Computed values

Mn3(BO3)2 in Pnnm, double counting: following, kelvin: 600 by PBEsol+DMFT at 600 K -> magnetic-ion character at the poorer band edge in DMFT, set to 0 if gapless or if a wide band determines the gap 0.0 %, mean long-time local moment on manganese in dynamical mean-field theory 4.9 μ_B
Lu2Mn3Si5 in P4/mnc, double counting: fixed, kelvin: 600 by PBEsol+DMFT at 600 K with a fixed double counting -> magnetic-ion character at the poorer band edge in DMFT, set to 0 if gapless or if a wide band determines the gap 0.0 %, mean long-time local moment on manganese in dynamical mean-field theory 1.0 μ_B
L12 MnNi3 in #221, double counting: fixed, kelvin: 1200 by PBEsol+DMFT at 1200 K with a fixed double counting -> magnetic-ion character at the poorer band edge in DMFT, set to 0 if gapless or if a wide band determines the gap 0.0 %
monoclinic cesium titanium telluride CsTiTe2 in #12, double counting: fixed, kelvin: 600 by PBEsol+DMFT at 600 K with a fixed double counting -> magnetic-ion character at the poorer band edge in DMFT, set to 0 if gapless or if a wide band determines the gap 0.0 %
cubic manganese gallium boride Mn3GaB in #221, double counting: fixed, kelvin: 600 by PBEsol+DMFT at 600 K with a fixed double counting -> magnetic-ion character at the poorer band edge in DMFT, set to 0 if gapless or if a wide band determines the gap 0.0 %
Mn2As in P4/nmm, double counting: fixed, kelvin: 600 by PBEsol+DMFT at 600 K with a fixed double counting -> magnetic-ion character at the poorer band edge in DMFT, set to 0 if gapless or if a wide band determines the gap 0.0 %, mean long-time local moment on manganese in dynamical mean-field theory 3.3 μ_B
cubic barium copper zirconium oxide Ba4Cu3ZrO9 in #223, double counting: following, kelvin: 600 by PBEsol+DMFT at 600 K -> magnetic-ion character at the poorer band edge in DMFT, set to 0 if gapless or if a wide band determines the gap 0.0 %
tetragonal barium cobalt tin oxide BaCo4SnO7 in #82, double counting: following, kelvin: 600 by PBEsol+DMFT at 600 K -> magnetic-ion character at the poorer band edge in DMFT, set to 0 if gapless or if a wide band determines the gap 0.0 %
hexagonal niobium manganese silicide Nb2Mn3Si in #194, j: 0.52, double counting: fixed, kelvin: 600 by PBEsol+DMFT at 600 K with J = 0.52 eV and a fixed double counting -> magnetic-ion character at the poorer band edge in DMFT, set to 0 if gapless or if a wide band determines the gap 0.0 %
ReCo2Pd2 in P63/mmc, u: 7.3, double counting: fixed, kelvin: 600 by PBEsol+DMFT at 600 K with U = 7.3 eV and a fixed double counting -> magnetic-ion character at the poorer band edge in DMFT, set to 0 if gapless or if a wide band determines the gap 0.0 %
tetragonal CsTi2OTe2 in #123, double counting: fixed, kelvin: 300 by PBEsol+DMFT at 300 K with a fixed double counting -> magnetic-ion character at the poorer band edge in DMFT, set to 0 if gapless or if a wide band determines the gap 0.0 %
tetragonal potassium cobalt oxide KCo4O8 in #87, double counting: following, kelvin: 600 by PBEsol+DMFT at 600 K -> magnetic-ion character at the poorer band edge in DMFT, set to 0 if gapless or if a wide band determines the gap 0.0 %
cubic cobalt hydride CoH in #225, double counting: fixed, kelvin: 600 by PBEsol+DMFT at 600 K with a fixed double counting -> magnetic-ion character at the poorer band edge in DMFT, set to 0 if gapless or if a wide band determines the gap 0.0 %, mean long-time local moment on cobalt in dynamical mean-field theory 1.3 μ_B
tetragonal sodium nickel selenide NaNi2Se2 in #139, double counting: fixed, kelvin: 600 by PBEsol+DMFT at 600 K with a fixed double counting -> magnetic-ion character at the poorer band edge in DMFT, set to 0 if gapless or if a wide band determines the gap 0.0 %
rhombohedral manganese vanadium oxide MnVO3 in #148, u: 5.8, double counting: following, kelvin: 600 by PBEsol+DMFT at 600 K with U = 5.8 eV -> magnetic-ion character at the poorer band edge in DMFT, set to 0 if gapless or if a wide band determines the gap 0.0 %
rhombohedral lithium nickel manganese oxide Li2NiMn3O8 in #166, double counting: following, kelvin: 600 by PBEsol+DMFT at 600 K -> magnetic-ion character at the poorer band edge in DMFT, set to 0 if gapless or if a wide band determines the gap 17 %
LiMnO2 in Pmmn, u: 9.0, double counting: following, kelvin: 600 by PBEsol+DMFT at 600 K with U = 9 eV -> magnetic-ion character at the poorer band edge in DMFT, set to 0 if gapless or if a wide band determines the gap 56 %
monoclinic nickel zirconium sulfide NiZr4S8 in #11 by PBEsol+DMFT at 600 K with a fixed double counting -> magnetic-ion character at the poorer band edge in DMFT, set to 0 if gapless or if a wide band determines the gap 0.0 %
tetragonal potassium nickel sulfide KNi2S2 in #139, double counting: fixed, kelvin: 600 by PBEsol+DMFT at 600 K with a fixed double counting -> magnetic-ion character at the poorer band edge in DMFT, set to 0 if gapless or if a wide band determines the gap 0.0 %
orthorhombic nickel platinum oxide Ni2PtO4 in #65, double counting: following, kelvin: 600 by PBEsol+DMFT at 600 K -> magnetic-ion character at the poorer band edge in DMFT, set to 0 if gapless or if a wide band determines the gap 0.0 %
orthorhombic lanthanum manganese oxide La2MnO4 in #64, double counting: following, kelvin: 600 by PBEsol+DMFT at 600 K -> magnetic-ion character at the poorer band edge in DMFT, set to 0 if gapless or if a wide band determines the gap 0.0 %, mean long-time local moment on manganese in dynamical mean-field theory 4.8 μ_B
KCu3PdO6 in R-3m, double counting: following, kelvin: 600 by PBEsol+DMFT at 600 K -> magnetic-ion character at the poorer band edge in DMFT, set to 0 if gapless or if a wide band determines the gap 0.0 %
tetragonal Li2MnSiO4 in #82, double counting: following, kelvin: 600 by PBEsol+DMFT at 600 K -> magnetic-ion character at the poorer band edge in DMFT, set to 0 if gapless or if a wide band determines the gap 0.0 %, mean long-time local moment on manganese in dynamical mean-field theory 4.8 μ_B
tetragonal scandium manganese phosphide ScMn4P2 in #136, double counting: fixed, kelvin: 600 by PBEsol+DMFT at 600 K with a fixed double counting -> magnetic-ion character at the poorer band edge in DMFT, set to 0 if gapless or if a wide band determines the gap 0.0 %